At the HSE level, LuBiS3 (R3c) (temperature: 300) shows a κL along c at 300 K (HSE06, phonon BTE) of 2.17 W/m·K.
According to HSE, PbCd6O8 (Fm-3m) (temperature: 300) has a κL along c at 300 K (HSE06, phonon BTE) of 3.16 W/m·K.